Simulation summary

According to DFT-r2SCAN, the (0001) face of Al6WO12 (No. 148) has a surface energy of 1.5 J/m2. According to DFT-r2SCAN, the (001) surface of Cd2MnTe3 (I-4m2) has a surface energy of 0.4 J/m2. According to DFT-r2SCAN, the (100) face of Na5WO4N (No. 36) (terminated by 2 Na over 2 O) has a surface energy of 0.8 J/m2. At the DFT-r2SCAN level, the (001) face of YAu (No. 63) (terminated by YAu over YAu) shows a surface energy of 1.3 J/m2. According to DFT-r2SCAN, the (11-20) face of magnesium orthosilicate (No. 164) has a surface energy of 1.6 J/m2. At the DFT-r2SCAN level, the (110) surface of Sr3Au4Al4 (I-43m) (remark: perhaps lowered by a distortion) shows a surface energy of 0.9 J/m2. At the SCAN+rVV10 level, the (110) face of Zr2NbAu (No. 123) (4.8-Å-thick slab) (remark: doubtful: it includes the strain energy of another functional's geometry) shows a surface energy of 1.9 J/m2. According to DFT-r2SCAN, the (110) face of FeV2S4 (No. 12) (terminated by S over V) has a surface energy of 0.7 J/m2. At the DFT-r2SCAN level, the (001) face of La9Pt26B10 (No. 139) shows a surface energy of 1.3 J/m2. According to r²SCAN+rVV10, the (310) face of Ga3AsSe3 (No. 8) has a surface energy of 0.7 J/m2. At the DFT-r2SCAN level, the (10-10) face of Au2Al2Sn (No. 194) (terminated by half a plane of Sn over AuAl) shows a surface energy of 0.9 J/m2. At the PBEsol+SOC level, the (100) face of BaCo2Ge2 (No. 139) (4.0-Å-thick slab) (remark: doubtful) shows a surface energy of 1.3 J/m2. At the DFT-PBEsol level, the (01-11) face of Ti3NbIn2C2 (No. 156) shows a surface energy of 2.2 J/m2. At the DFT-r2SCAN level, the (102) face of La2Cu5Ga3 (No. 99) shows a surface energy of 1.2 J/m2. At the PET-OMAD-S (machine-learned potential) level, the (001) face of CaCu4P2 (No. 136) (3.7-Å-thick slab) shows a surface energy of 1.2 J/m2. According to DFT-r2SCAN, the (110) face of Ba31CaTi7SiN32 (No. 1) has a surface energy of 0.6 J/m2.